DFT results

Crystal	Space group	System	Functional	Result
In4S3	Pnnm	-	r²SCAN	calculated smallest direct band-gap energy Eg,dir 1.29 eV
SrCrReO₆	P312	-	r2SCAN+U	electron band mass 2.40 mₑ
BaIn₄Sb₂(010) slab	C2/m	10.2 Å thick	HSE06	calculated bandgap 0.0 eV
Au₂Cu₃	I4/mmm	at 12 gigapascals	AM05	DOS within ~0.2 eV of EF 0.284 states/eV per atom